Calculations on UTl₂KI₆ [R3, no. 146] with r2SCAN+U yield a K root mean square displacement (1D RMSD) at 0 K of 0.074 Å, a Tl root mean square displacement (1D RMSD) at 0 K of 0.054 Å, a U root mean square displacement (1D RMSD) at 0 K of 0.041 Å and an I root mean square displacement (1D RMSD) at 0 K of 0.059 Å.